When Hf8Cd2Al2N5 [R3m] is calculated with r2SCAN, the bulk modulus is 161 GPa. We ran r2SCAN on ErNiAl [P-62m] and found that its bulk modulus is 105 GPa. When AlRuO4 [P2/c] is calculated with r2SCAN+U, the bulk modulus is 236 GPa. We ran r2SCAN+rVV10 on C8H20Cu4N2O18P4 [P-1] and found that its bulk modulus is 38 GPa. When Sr3Si5 [Cmcm] is calculated with r2SCAN, the bulk modulus is 47 GPa. When FePt4Mn4 [I4/mmm] is calculated with PET-OMat-S (machine-learned potential), the bulk modulus is 207 GPa. We ran r2SCAN on Ti6C5Sb [P63/mmc] and found that its bulk modulus is 209 GPa. When Ag3O [P-31m] is calculated with r2SCAN, the bulk modulus is 113 GPa. We ran r2SCAN on MnNiRuSi [F-43m] and found that its bulk modulus is 220 GPa. We ran r2SCAN on Ca2Ni2Ga [C2/c] and found that its bulk modulus is 66 GPa. We ran r2SCAN on alpha-YAl3 and found that its bulk modulus is 74 GPa. When Rh2Al2Si [P-3m1] (at the lattice parameters of Co2Al2Si) is calculated with HSE06, the bulk modulus is 354 GPa.